Computed values

Calculations on AuInS2 in Ibam, orthorhombic with r2SCAN+rVV10 and r2SCAN yield a mean longitudinal optical phonon energy of 28 meV. Calculations on LaPN2 in C2/c, monoclinic with DFT-r2SCAN yield a mean longitudinal optical phonon energy of 51 meV. With DFT-r2SCAN, we obtain for ordered BeTe0.5Se0.5 in P-4m2, tetragonal a mean longitudinal optical phonon energy of 64 meV. Calculations on Sr2AlVO6 in Fm-3m with DFT-r2SCAN yield a mean longitudinal optical phonon energy of 84 meV. Calculations on Y2Si3O3N4 in P-421m, tetragonal with DFT-r2SCAN yield a mean longitudinal optical phonon energy of 67 meV. With DFT-r2SCAN, we obtain for AuAsOS in P21, monoclinic a mean longitudinal optical phonon energy of 47 meV. With DFT-r2SCAN, we obtain for Ba2HfP2N6 in R-3m, rhombohedral a mean longitudinal optical phonon energy of 56 meV. Calculations on CaAuO2 in C2/m, monoclinic with DFT-r2SCAN yield a mean longitudinal optical phonon energy of 40 meV.